Calculated properties

Mn5Ga2Si (I4/mmm); r2SCAN; convex hull distance ΔE_hull: 48 meV per atom; cohesion energy: 3.53 eV/atom; DOS at the Fermi level: 0.44 per eV per atom; bare linear specific-heat coefficient γ_b: 8.32 mJ/(mol K²); density: 7.17 g/cc
NiPtSi₄ (R3̄m, no. 166); PBEsol+DMFT; Sommerfeld coefficient γ: 4.470 mJ/(mol K²)
ordered W₀.₅Mo₀.₅Co₃ (Pmm2, no. 25); r2SCAN; convex hull distance ΔE_hull: 113 meV per atom; cohesion energy: 5.13 eV/atom; DOS at the Fermi level: 0.79 per eV per atom; bare linear specific-heat coefficient γ_b: 7.44 mJ/(mol K²); density: 11.31 g/cc; formation energy per atom including spin-orbit coupling: 0.114 eV/atom
Ni7PtCu (Fmm2); PBEsol+DMFT; Sommerfeld coefficient γ: 147.15 mJ/(mol K²)